DFT results

| Crystal | Functional | Remark | Result |
|---|---|---|---|
| R-3m PtCoO2(0001) on P63/mmc CaIn2P2(0001) | r²SCAN+rVV10 | this method failed a lab check: work of separation | work of separation 3.71 J/m² |
| Ag(111) on NiSi(210) (MnP structure) | r²SCAN+rVV10 | - | work of separation 2.24 J/m²; work of adhesion (at most twice the metal's surface energy) 2.24 J/m²; contact angle 36 degrees; spacing 1.81 Å |
| hexagonal GaN(11-20) with a tetragonal HfO2(100) overlayer | r²SCAN+rVV10 | - | work of separation 1.55 J/m²; shortest distance across 1.90 Å; interface dipole -1.52 eV |
| tetragonal SnO2(110) with a tetragonal LaOBr(001) overlayer | r²SCAN+rVV10 | - | work of separation 0.345 J/m²; shortest distance across 2.87 Å; interface dipole -0.805 eV |
| rhombohedral Sb2Te3(0001) with a tetragonal WO3(001) overlayer | r²SCAN+rVV10 | - | work of separation 0.256 J/m²; shortest distance across 3.02 Å; interface dipole 1.43 eV |
| tetragonal SnO2(100) with a rhombohedral KLaTe2(10-14) overlayer, fit 2 | r²SCAN+rVV10 | - | work of separation 1.00 J/m²; shortest distance across 2.30 Å; interface dipole -1.58 eV |
| orthorhombic Ag3PSe4(010) with a cubic AlAs(111)A overlayer | r²SCAN+rVV10 | - | work of separation 0.85 J/m²; shortest distance across 2.47 Å; interface dipole -0.30 eV |
| scheelite-type HfGeO4(001) with a rhombohedral B(01-12) overlayer | r²SCAN+rVV10 | - | work of separation 3.54 J/m²; shortest distance across 1.44 Å; interface dipole 0.89 eV |
| orthorhombic BaGeO3(001) with a rhombohedral CuAlO2(01-12) overlayer | r²SCAN+rVV10 | - | work of separation 1.20 J/m²; shortest distance across 1.88 Å; interface dipole 2.23 eV |
| chalcopyrite CuInTe2(110) with a cubic CdSe(110) overlayer | r²SCAN+rVV10 | - | work of separation 0.908 J/m²; shortest distance across 2.40 Å; interface dipole 0.149 eV |
| Pm-3m Ti3AlC(111) on Cm InGa3N4(010) [wurtzite (11-20)] | r²SCAN+rVV10 | this method failed a lab check: work of separation | work of separation 3.29 J/m² |
| P-6m2 WC(10-11) on Pnma PtGe(001) | r²SCAN+rVV10 | - | work of separation 3.08 J/m²; shortest distance across 2.08 Å; contact potential -0.526 eV |
| P63/mmc InGaO3(0001) on Pnma LaYO3(110) | r²SCAN+rVV10 | - | work of separation 2.71 J/m²; shortest distance across 1.81 Å; interface dipole 1.24 eV |
| Ru(0001) deposited on YTaO4(010) | r²SCAN+rVV10 | this method failed a lab check: a work of adhesion's change between two substrates | work of separation 0.99 J/m²; work of adhesion (at most twice the metal's surface energy) 0.99 J/m²; contact angle 134 degrees |
| orthorhombic HfTe5(010) with a L12 Ni3Si(100) overlayer | r²SCAN+rVV10 | - | work of separation 1.73 J/m²; shortest distance across 2.35 Å; contact potential 0.48 eV |
| cubic TiN(100) with a cubic TmAu(110) overlayer | r²SCAN+rVV10 | - | work of separation 1.81 J/m²; shortest distance across 2.33 Å; contact potential 0.735 eV |
| chalcopyrite ZnSnSb2(101) with a tetragonal HfO2(101) overlayer | r²SCAN+rVV10 | - | work of separation 0.61 J/m²; shortest distance across 2.04 Å; interface dipole -0.22 eV |
| Rh(111) deposited on tetragonal zirconia-structured ZrO2(001) | r²SCAN+rVV10 | this method failed a lab check: a work of adhesion's change between two substrates | work of separation 1.50 J/m²; work of adhesion (at most twice the metal's surface energy) 1.50 J/m²; contact angle 116 degrees |
| cubic RuAl(100) with a cubic ScS(100) overlayer | r²SCAN+rVV10 | - | work of separation 3.42 J/m²; shortest distance across 2.29 Å; contact potential -1.88 eV |
| trigonal CaMg2Sb2(0001) with a cubic CaO(100) overlayer | r²SCAN+rVV10 | - | work of separation 0.780 J/m²; shortest distance across 2.03 Å; interface dipole -1.57 eV |
| Ca(111) deposited on Mo-terminated Mo2B(001) | r²SCAN+rVV10 | - | work of separation 2.24 J/m²; work of adhesion (at most twice the metal's surface energy) 1.12 J/m²; contact angle 0 degrees; spacing 2.66 Å |
| HfO2(010) [Pbca] with a tetragonal BaWO4(101) overlayer | r²SCAN+rVV10 | - | work of separation 1.20 J/m²; shortest distance across 2.03 Å; interface dipole -2.85 eV |
| P-3m1 Ta2C(01-11) on C2/c LaNbO4(010) | r²SCAN+rVV10 | this method failed a lab check: work of separation | work of separation 1.50 J/m² |
| orthorhombic RbO(011) with a cubic K2O(110) overlayer | r²SCAN+rVV10 | - | work of separation 0.534 J/m²; shortest distance across 2.70 Å; interface dipole 0.670 eV |